DFT results

Li₅Fe₃O₈ (C2, No. 5), element: Fe
functional: PBEsol+U+V
mean U by linear response: 6.68 eV
mean V to the ligands by linear response: 1.16 eV
d share of the valence-band top by PBEsol+U+V: 15 %

MnSiF6 (P-31c), element: Mn
functional: PBEsol+U+V
mean U by linear response: 6.24 eV
mean V to the ligands by linear response: 1.33 eV
d share of the valence-band top by PBEsol+U+V: 45 %

CsNiO₂ (I4̄2d, No. 122), element: Ni
functional: PBEsol+U+V
mean U by linear response: 8.05 eV
mean V to the ligands by linear response: 1.84 eV
d share of the valence-band top by PBEsol+U+V: 9 %